Simulation summary

At the r2SCAN with HSE06 band edges level, substitutional Ge on the B site in LaSiBO5 stillwellite (P3_1) shows an E_ZPL (electron capture, initial charge 0) of 3.78 eV, a structural relaxation energy after a defect of charge 0 captures an electron of 1.73 eV, an average phonon energy ⟨ħω⟩ for electron trapping at a defect of charge 0 of 67 meV, a Huang–Rhys factor (lower bound) for electron capture in the 0 charge state of 25.9 and a peak photon energy emitted if electron capture by the 0 charge state is radiative of 2.05 eV.